Cs2Ga6Ge3Te14 in P-3m1
functional: r²SCAN + SOC
valence spin splitting: 0.00 meV
valence spin splitting coefficient α: 0.00 eV Å
conduction spin splitting: 0.00 meV
conduction spin splitting coefficient α: 0.00 eV Å

monoclinic YGaI₄ in C2/m, monoclinic
functional: r²SCAN + SOC
valence spin splitting: 0.00 meV
valence spin splitting coefficient α: 0.00 eV Å
conduction spin splitting: 0.00 meV
conduction spin splitting coefficient α: 0.00 eV Å

monoclinic LaNb₃O₉ in P2₁/m, monoclinic
functional: r²SCAN + SOC
valence spin splitting: 0.00 meV
valence spin splitting coefficient α: 0.00 eV Å
conduction spin splitting: 0.00 meV
conduction spin splitting coefficient α: 0.00 eV Å

LiAgP2 in Cc
functional: r²SCAN + SOC
valence spin splitting: 0.00 meV
conduction spin splitting: 0.00 meV

rhombohedral K₂Hg(SeO₃)₂ in R3̄m, rhombohedral
functional: r²SCAN + SOC
valence spin splitting: 0.00 meV
valence spin splitting coefficient α: 0.00 eV Å
conduction spin splitting: 0.00 meV
conduction spin splitting coefficient α: 0.00 eV Å

Ba2BeO3 in Cmce
functional: r²SCAN + SOC
valence spin splitting: 0.00 meV
valence spin splitting coefficient α: 0.00 eV Å
conduction spin splitting: 0.00 meV
conduction spin splitting coefficient α: 0.00 eV Å

rhombohedral Li₂AgBiCl₆ in R3, rhombohedral
functional: r²SCAN + SOC
valence spin splitting: 13 meV
valence spin splitting coefficient α: 0.11 eV Å
conduction spin splitting: 120 meV

orthorhombic C₅H₅Br₂N in Pca2₁, orthorhombic
functional: r²SCAN + SOC
valence spin splitting: 6 meV
conduction spin splitting: 0.00 meV

tetragonal SrAl₂Cl₈ in I4₁/acd, tetragonal
functional: r²SCAN + SOC
valence spin splitting: 0.00 meV
valence spin splitting coefficient α: 0.00 eV Å
conduction spin splitting: 0.00 meV
conduction spin splitting coefficient α: 0.00 eV Å

monoclinic InSbS in Cm, monoclinic
functional: r²SCAN + SOC
valence spin splitting: 8 meV
conduction spin splitting: 74 meV

La2BiO5 in C2
functional: r²SCAN + SOC
valence spin splitting: 71 meV
conduction spin splitting: 0.00 meV
conduction spin splitting coefficient α: 0.07 eV Å

triclinic C₁₀H₇Br₂NO₃S in P1̄, triclinic
functional: r²SCAN + SOC
valence spin splitting: 0.00 meV
valence spin splitting coefficient α: 0.00 eV Å
conduction spin splitting: 0.00 meV
conduction spin splitting coefficient α: 0.00 eV Å

YAgW2O8 in P1
functional: r²SCAN + SOC
valence spin splitting: 61 meV
valence spin splitting coefficient α: 0.19 eV Å
conduction spin splitting: 23 meV

rhombohedral Li₃Y₃ZrSe₈ in R3̄m, rhombohedral
functional: r²SCAN + SOC
valence spin splitting: 0.00 meV
valence spin splitting coefficient α: 0.00 eV Å
conduction spin splitting: 0.00 meV
conduction spin splitting coefficient α: 0.00 eV Å

orthorhombic PtPS in Pbcn, orthorhombic
functional: r²SCAN + SOC
valence spin splitting: 0.00 meV
valence spin splitting coefficient α: 0.00 eV Å
conduction spin splitting: 0.00 meV
conduction spin splitting coefficient α: 0.00 eV Å

monoclinic Ca₄BiI₅ in C2/m, monoclinic
functional: r²SCAN + SOC
valence spin splitting: 0.00 meV
valence spin splitting coefficient α: 0.00 eV Å
conduction spin splitting: 0.00 meV
conduction spin splitting coefficient α: 0.00 eV Å

Li3VS4 in P-43m
functional: r²SCAN + SOC
valence spin splitting: 0.00 meV
conduction spin splitting: 0.00 meV

cubic double perovskite Ba₂ZnUO₆
functional: r²SCAN + SOC
valence spin splitting: 0.00 meV
valence spin splitting coefficient α: 0.00 eV Å
conduction spin splitting: 0.00 meV
conduction spin splitting coefficient α: 0.00 eV Å

monoclinic MgAl₆O₁₀ in Cm, monoclinic
functional: r²SCAN + SOC
valence spin splitting: 0.00 meV
conduction spin splitting: 0.00 meV

orthorhombic KSr₂GaO₄ in Cmcm, orthorhombic
functional: r²SCAN + SOC
valence spin splitting: 0.00 meV
valence spin splitting coefficient α: 0.00 eV Å
conduction spin splitting: 0.00 meV
conduction spin splitting coefficient α: 0.00 eV Å

triclinic C₁₅H₁₉NO₃S in P1̄, triclinic
functional: r²SCAN + SOC
valence spin splitting: 0.00 meV
valence spin splitting coefficient α: 0.00 eV Å
conduction spin splitting: 0.00 meV
conduction spin splitting coefficient α: 0.00 eV Å

monoclinic C₁₄H₈I₂N₄ in P2₁/c, monoclinic
functional: r²SCAN + SOC
valence spin splitting: 0.00 meV
valence spin splitting coefficient α: 0.00 eV Å
conduction spin splitting: 0.00 meV
conduction spin splitting coefficient α: 0.00 eV Å

orthorhombic MgBeB₁₄ in Imma, orthorhombic
functional: r²SCAN + SOC
valence spin splitting: 0.00 meV
valence spin splitting coefficient α: 0.00 eV Å
conduction spin splitting: 0.00 meV
conduction spin splitting coefficient α: 0.00 eV Å

rhombohedral FrRbAt₂ in R3̄m, rhombohedral
functional: r²SCAN + SOC
valence spin splitting: 0.00 meV
valence spin splitting coefficient α: 0.00 eV Å
conduction spin splitting: 0.00 meV
conduction spin splitting coefficient α: 0.00 eV Å

BaPdO3 in C2/m
functional: r²SCAN + SOC
valence spin splitting: 0.00 meV
valence spin splitting coefficient α: 0.00 eV Å
conduction spin splitting: 0.00 meV
conduction spin splitting coefficient α: 0.00 eV Å

monoclinic TlCuCdS₂ in P2/c, monoclinic
functional: r²SCAN + SOC
valence spin splitting: 0.00 meV
valence spin splitting coefficient α: 0.00 eV Å
conduction spin splitting: 0.00 meV
conduction spin splitting coefficient α: 0.00 eV Å

trigonal Ca₃YbN₂I₂ in P3m1, trigonal
functional: r²SCAN + SOC
valence spin splitting: 18 meV
valence spin splitting coefficient α: 0.09 eV Å
conduction spin splitting: 6 meV
conduction spin splitting coefficient α: 0.25 eV Å

AcHgIO6 in P312
functional: r²SCAN + SOC
valence spin splitting: 110 meV
conduction spin splitting: 0.00 meV

MgAl2SiN4 in I-42m
functional: r²SCAN + SOC
valence spin splitting: 0.00 meV
conduction spin splitting: 0.00 meV

orthorhombic Li₃Sr₂TaN₄ in Pnnm, orthorhombic
functional: r²SCAN + SOC
valence spin splitting: 0.00 meV
valence spin splitting coefficient α: 0.00 eV Å
conduction spin splitting: 0.00 meV
conduction spin splitting coefficient α: 0.00 eV Å

orthorhombic Ni₃V₂S₈ in Pbam, orthorhombic
functional: r²SCAN + SOC
valence spin splitting: 0.00 meV
valence spin splitting coefficient α: 0.00 eV Å
conduction spin splitting: 0.00 meV
conduction spin splitting coefficient α: 0.00 eV Å

Cs2GeH4 in P21/m
functional: r²SCAN + SOC
valence spin splitting: 0.00 meV
valence spin splitting coefficient α: 0.00 eV Å
conduction spin splitting: 0.00 meV
conduction spin splitting coefficient α: 0.00 eV Å